Simulation summary

Within HSE, CuCo2VZr2 in C2/m, #12 is found to have a density of states within about 0.4 eV of the Fermi energy of 0.657 states/eV per atom, a GH of 68.51 GPa, an isotropic Young's modulus in the Voigt–Reuss–Hill (VRH) scheme of 180.9 GPa, a frequency of the highest optical mode at Γ in the computed cell of 302.1 cm-1, an enthalpy of mixing ΔH_mix from the R-3m end members Zr2VCo3 and Zr2VCu3 of 91.83 meV/atom and a Voigt-Reuss-Hill Poisson ratio ν_VRH of 0.320.
Np2O4F in C2/m was studied in r2SCAN+U, where its zz component of the F electric-field-gradient tensor in its principal axis system equals 8.63 ×10²¹ V/m² and its asymmetry parameter of the electric field gradient at F equals 0.18.